Simulation summary

RbNaLu2O4 (R-3m) | r²SCAN+rVV10 | volume of the unit cell (hexagonal axes) 348.2 Å³ | number of atoms in the cell 24 | volume per atom 14.51 Å³
Pd (palladium) (Fm-3m) | PBEsol | unit cell volume (4 atoms) 58.38 Å³
Rb2NaSbSe4 (I-42m) | r²SCAN+rVV10 | conventional cell volume (Z = 2) 500.2 Å³
Bi2RuFeO6 (P4/mmm) | PBEsol | unit cell volume 118.4 Å³ | number of atoms in the cell 10